Simulation summary

PBEsol predicts that Ba2ZnB2O6 (space group #166) has a conventional cell volume (hexagonal axes) of 407.1 Å³ and a number of atoms in the cell of 33.
PBEsol predicts that Li4Rh2ZnPb (space group R3m) has a conventional cell volume (hexagonal axes) of 345.3 Å³ and a number of atoms in the cell of 24.
PBEsol predicts that C54-TiSi2 has a conventional cell volume of 330.7 Å³ and a number of formula units Z of 8.
PBEsol gives Zr3Si3N8 (space group #5) a conventional cell volume of 329.6 Å³ and a number of formula units Z of 2.
r²SCAN predicts that Sc2Cr3O12 (space group #60) has a conventional cell volume (68 atoms) of 1102 Å³.
r²SCAN predicts that Zn3CdAs4P4 (space group P1) has a conventional cell volume (12 atoms) of 250.8 Å³.
vdW-DF2 gives MgPb4SSe4 (space group #160) a conventional cell volume (hexagonal axes) of 1142 Å³, a number of formula units Z of 3 and a volume per atom of 38.06 Å³.
PET-OMAD-S (machine-learned potential) predicts that Pb2TeS (space group #166) has a conventional cell volume (hexagonal axes) of 353.1 Å³ and a number of formula units Z of 3.
r2SCAN+rVV10 predicts that NH4AgWS4 (space group #82) has a conventional cell volume (Z = 2) of 365.0 Å³ and a volume per atom of 16.59 Å³.
SevenNet-0 (machine-learned potential) predicts that In3AlNAs3 (space group P3m1) has a conventional cell volume (Z = 1) of 195.5 Å³.
r2SCAN+D3(BJ) gives ReTi2S2Se4 (space group #156) a conventional cell volume (Z = 1) of 191.3 Å³.
LDA gives TaAs (space group #160) a conventional cell volume (hexagonal axes) of 203.8 Å³ and a number of formula units Z of 6.
PBE gives TiNbCo2 (space group #25) a conventional cell volume of 54.87 Å³, a number of atoms in the cell of 4 and a volume per atom of 13.72 Å³.
r²SCAN predicts that ZnSnPbCl6 (space group P312) has a conventional cell volume (Z = 1) of 239.5 Å³.
r²SCAN predicts that Ag2SiTe3 (space group Cc) has a conventional cell volume of 729.3 Å³ and a number of formula units Z of 4.
PBE gives BaTaO2N (space group #51) a conventional cell volume (Z = 2) of 141.1 Å³.
r²SCAN gives Cu2GeSe3 (space group #8) a conventional cell volume of 523.1 Å³, a number of atoms in the cell of 24 and a volume per atom of 21.79 Å³.
MACE-MPA-0 (machine-learned potential) gives Ba2AlTaO6 (space group Fm-3m) a conventional cell volume (40 atoms) of 521.3 Å³.
r2SCAN+rVV10 predicts that TiCu2Ni3 (space group Imm2) has a conventional cell volume (Z = 2) of 140.1 Å³ and a volume per atom of 11.68 Å³.
PET-OMat-S (machine-learned potential) gives TaN (space group #194) a conventional cell volume (4 atoms) of 43.00 Å³ and a volume per atom of 10.75 Å³.
OFR2 predicts that β-MoB (space group Cmcm) has a conventional cell volume of 82.06 Å³ and a number of formula units Z of 4.
SevenNet-0+D3(BJ) (machine-learned potential) predicts that CsSrI3 (space group Pm-3m) has a conventional cell volume (5 atoms) of 258.0 Å³.
mBEEF predicts that Cs2TiF6 (space group #164) has a conventional cell volume of 173.3 Å³ and a number of formula units Z of 1.
r²SCAN gives Pt3AgCd2 (space group #123) a conventional cell volume of 100.8 Å³ and a number of atoms in the cell of 6.